Calculated properties

GaAl3N4 (space group Cm) | PET-OMAD-S (machine-learned potential) | unit cell volume (16 atoms): 171.2 Å³
CaSc2O4 (space group Fd-3m) | HSE06 | cell volume V (56 atoms): 743.8 Å³
LiCrS2 (space group P-3m1) | r2SCAN+rVV10 | volume of the unit cell (4 atoms): 61.96 Å³
ZrNb3Si2Ge2 (space group Pmm2) | PBEsol | volume of the unit cell: 132.2 Å³ | number of atoms in the cell: 8
Pt2ZrTiS4Se4 (space group C2/m) | HSE06+D3(BJ) | unit cell volume: 471.1 Å³ | number of formula units Z: 2 | volume per atom: 19.63 Å³
GaSb (space group R-3m) | CHGNet 0.3.0 (machine-learned potential) | cell volume (hexagonal axes): 361.9 Å³ | number of atoms in the cell: 12 | volume per atom: 30.16 Å³
AlPSe4 (space group I-4) | r2SCAN | cell volume V (12 atoms): 321.6 Å³
GeSi2N4 (space group P21/m) | PET-MAD-S 1.6 (machine-learned potential) | volume of the conventional unit cell: 153.9 Å³ | number of formula units Z: 2
HfSi6C7 (space group Imm2) | PET-OMAD-S (machine-learned potential) | volume of the unit cell (28 atoms): 308.9 Å³ | volume per atom: 11.03 Å³
HfTaMoSe6 (space group P312) | r2SCAN+rVV10 | volume of the unit cell: 1254 Å³ | number of formula units Z: 6
Y3TaO7 (space group Cmcm) | PET-OMat-S+D3(BJ) (machine-learned potential) | cell volume V (Z = 4): 580.2 Å³
GeBi2Sb2Te7 (space group P-3m1) | LDA | conventional cell volume: 372.2 Å³ | number of formula units Z: 1